I6 K2 Se1 [I4/m] was studied in r²SCAN+rVV10, where its volume of the conventional unit cell equals 694.8 Å³ and its number of formula units Z equals 2.

Within r2SCAN, SnF4 (tin(IV) fluoride) [I4_1md] is found to have a volume of the conventional unit cell of 267.5 Å³, a number of formula units Z of 4 and a volume per atom of 13.37 Å³.

Ca1 I1 Li1 Te1 [R3m] was studied in r2SCAN, where its volume of the conventional unit cell (hexagonal axes) equals 481.0 Å³ and its number of atoms in the cell equals 12.

Within PBEsol, Ca3 La1 Pt2 Si2 [Pm] is found to have a volume of the conventional unit cell (8 atoms) of 192.1 Å³.

Bi2 Pb3 S6 [Cmcm] was studied in PBE0 (remark: it relaxed far from the starting structure), where its volume of the conventional unit cell equals 1153 Å³ and its number of atoms in the cell equals 44.

ZrMoS4 [Pm] was studied in GFN1-xTB (tight binding) (remark: doubtful: it relaxed to a cell whose proportions differ from the given one's by over 8%), where its volume of the conventional unit cell (Z = 1) equals 116.2 Å³ and its volume per atom equals 19.37 Å³.

As2 Ca1 Ni2 [P4/nmm] was studied in PET-OMAD-S (machine-learned potential), where its volume of the conventional unit cell equals 160.0 Å³ and its number of atoms in the cell equals 10.

Within rVV10, O (oxygen) [P4_2/mnm] is found to have a volume of the conventional unit cell (4 atoms) of 69.87 Å³ and a volume per atom of 17.47 Å³.

Au1 Ba2 P7 [P2_1/m] was studied in r²SCAN+rVV10, where its volume of the conventional unit cell equals 503.4 Å³ and its number of atoms in the cell equals 20.

Cr2 Mo2 Ta1 V1 W2 [P-4m2] was studied in r2SCAN, where its volume of the conventional unit cell (8 atoms) equals 116.9 Å³.

Bi1 O8 Sb1 V2 [P2] was studied in r2SCAN, where its volume of the conventional unit cell (Z = 1) equals 192.7 Å³.

Hf1 O8 Ti1 Zr2 [Cmm2] was studied in PBE, where its volume of the conventional unit cell equals 296.1 Å³ and its number of formula units Z equals 2.

Within r2SCAN, Ta2AuAl3 [P63/mmc] is found to have a volume of the conventional unit cell (Z = 2) of 189.1 Å³.

CaCu2Au3 [P6/mmm] was studied in vdW-DF2, where its volume of the conventional unit cell (Z = 1) equals 127.2 Å³.

B12 Ho6 Ni5 Sm2 [C2/m] was studied in PBE, where its volume of the conventional unit cell equals 688.0 Å³, its number of atoms in the cell equals 50 and its volume per atom equals 13.76 Å³.

Within HISS, Ag1 Sc2 Zn1 [Cmcm] is found to have a volume of the conventional unit cell (16 atoms) of 313.0 Å³.

Within PBE+D3, spinel CdFe2O4 [Fd-3m] is found to have a volume of the conventional unit cell (56 atoms) of 665.3 Å³.

LuSeCl [Pmmn] was studied in r²SCAN+rVV10, where its volume of the conventional unit cell equals 161.8 Å³, its number of atoms in the cell equals 6 and its volume per atom equals 26.97 Å³.

Within r2SCAN, Ca1 Co4 Hf4 Pt1 Sb6 Ti1 [P3m1] is found to have a volume of the conventional unit cell of 341.0 Å³ and a number of formula units Z of 1.

Ag2 Al2 Mg1 Sr1 [C2/m] was studied in PBEsol, where its volume of the conventional unit cell (Z = 2) equals 262.5 Å³ and its volume per atom equals 21.88 Å³.

Within r2SCAN, Fe1 La2 Rh1 Si4 [Pm] is found to have a volume of the conventional unit cell of 148.0 Å³ and a number of formula units Z of 1.

Al1 Se3 Y1 [R3m] was studied in optB86b-vdW, where its volume of the conventional unit cell (hexagonal axes, Z = 3) equals 368.9 Å³.

Within MACE-MPA-0 (machine-learned potential), Cd1 Mg1 O3 Zn1 [P3m1] is found to have a volume of the conventional unit cell of 82.65 Å³ and a number of atoms in the cell of 6.

Br4 Cl1 I1 Ti2 [Pm] was studied in r²SCAN+D3(BJ), where its volume of the conventional unit cell equals 233.3 Å³, its number of formula units Z equals 1 and its volume per atom equals 29.16 Å³.